* Bi<sub>2</sub>BrIrS<sub>4</sub> in C2/m: r2SCAN+rVV10 shifted to the HSE06 gap principal refractive index at 589 nm (axis inclined 14° to c) 3.20, refractive index at 589 nm in a direction 40° from the a axis 3.69, real part of the refractive index for E ∥ b at 589 nm 3.98
* Cd<sub>2</sub>Cl<sub>2</sub>F<sub>5</sub>Rb<sub>3</sub> in I4/mmm: r2SCAN shifted to the HSE06 gap refractive index perpendicular to the c axis at 589 nm 1.57, index of refraction along c at a wavelength of 589 nm 1.61